compound; symmetry; functional; remark; result
RbBr3; P21, #4; r2SCAN meta-GGA; -; "conventional cell volume 299.9 Å³; number of atoms in the cell 8; volume per atom 37.49 Å³"
Cr2GaC; C2/m, #12; DFT (PBEsol); doubtful: it relaxed to a cell whose proportions differ from the given one's by over 8%; "conventional cell volume 87.66 Å³; number of atoms in the cell 8; volume per atom 10.96 Å³"
Sr2CaH6; P21/c, #14; r2SCAN meta-GGA; -; conventional cell volume (Z = 4) 496.4 Å³
TaW2MoP4; Pmm2, #25; optB88-vdW; -; "conventional cell volume 120.6 Å³; number of formula units Z 1; volume per atom 15.07 Å³"
Ti2Ag; I4/mmm; CHGNet 0.3.0 (machine-learned potential); doubtful: it relaxed to a cell whose proportions differ from the given one's by over 8%; "conventional cell volume 104.8 Å³; number of atoms in the cell 6"
AlSnS2; I4/mcm, #140; HSE06 hybrid DFT; -; conventional cell volume (16 atoms) 383.2 Å³
Cs2GaTaSe4S; C2/m, #12; r²SCAN+rVV10; -; "conventional cell volume 1270 Å³; number of formula units Z 4"
RuCu2Al3; P4/mmm, #123; DFT (PBEsol); -; "conventional cell volume 78.13 Å³; number of formula units Z 1; volume per atom 13.02 Å³"
MnRhSi; Pnma, #62; r2SCAN meta-GGA; -; "conventional cell volume 167.2 Å³; number of atoms in the cell 12"
Ta8C5; R-3m, #166; DFT (PBE); -; "conventional cell volume (hexagonal axes) 516.1 Å³; number of formula units Z 3"
Ga2S2Te; C2/m, #12; rev-vdW-DF2; -; "conventional cell volume 216.5 Å³; number of formula units Z 2; volume per atom 21.65 Å³"
Pd13Be11Zn2; Cmmm, #65; DFT (PBEsol); -; conventional cell volume (Z = 2) 593.3 Å³
YFe2S3; P-3m1, #164; PET-OMat-S (machine-learned potential); not the ground state; conventional cell volume (Z = 1) 102.7 Å³
CaPd5C3; P-3m1, #164; r2SCAN meta-GGA; -; "conventional cell volume 270.4 Å³; number of formula units Z 2; volume per atom 15.02 Å³"
Ca3Al3Sn2NbO14; P321; DFT (PBEsol); -; conventional cell volume (Z = 1) 290.6 Å³
LaCmAu2; Pbcm; r2SCAN meta-GGA; -; "conventional cell volume (16 atoms) 422.6 Å³; volume per atom 26.41 Å³"
merenskyite (PdTe2); -; r2SCAN meta-GGA; -; "conventional cell volume 75.15 Å³; number of atoms in the cell 3"
Cu2VSe4; P-42m, #111; r²SCAN+rVV10; -; conventional cell volume (Z = 1) 161.1 Å³
Zr9Mo4O3; P63/mmc, #194; r2SCAN meta-GGA; -; conventional cell volume (32 atoms) 550.7 Å³
HfTiZr6Pd4; I4mm, #107; r²SCAN-L; -; "conventional cell volume (24 atoms) 470.6 Å³; volume per atom 19.61 Å³"
YCo2Si2; I4/mmm, #139; r2SCAN meta-GGA; -; "conventional cell volume 144.2 Å³; number of atoms in the cell 10"
PbSe2; Pnnm, #58; DFT (PBEsol); -; "conventional cell volume 185.4 Å³; number of formula units Z 2; volume per atom 30.91 Å³"
LaCuOS; Cmme; r2SCAN meta-GGA; -; "conventional cell volume 292.3 Å³; number of formula units Z 4; volume per atom 18.27 Å³"
Na2MnN2; Ibam, #72; r2SCAN meta-GGA; -; "conventional cell volume 259.6 Å³; number of atoms in the cell 20"